Simulation summary

Task: estimate the r²SCAN+rVV10 result for chalcopyrite AgGaSe2 [I-42d, No. 122] (for T = 300 K).
Answer: median free path ℓ of the phonons that carry heat 4.1 nm, median phonon group velocity (heat-carrying modes) 1.3 km/s and median τ_ph (heat carriers) 3.4 ps

Q: What does DFT (r2SCAN) give for cubic Ta-W compound TaW7 [Im-3m, No. 229] (for T = 600 K)?
A: The median free path ℓ of the phonons that carry heat is 70 nm, the median phonon group velocity (heat-carrying modes) is 2.4 km/s and the median τ_ph (heat carriers) is 29 ps.

Q: What does DFT (r2SCAN) give for tetragonal LaAgOTe [P4/nmm, No. 129] (for T = 300 K)?
A: The median free path ℓ of the phonons that carry heat is 3.2 nm, the median phonon group velocity (heat-carrying modes) is 2.0 km/s and the median τ_ph (heat carriers) is 1.8 ps.

Task: estimate the DFT (r2SCAN) result for monoclinic lanthanum zinc palladium oxide La2ZnPdO6 [P21/c, No. 14] (for T = 300 K).
Answer: median free path ℓ of the phonons that carry heat 40 nm, median phonon group velocity (heat-carrying modes) 2.7 km/s and median τ_ph (heat carriers) 12 ps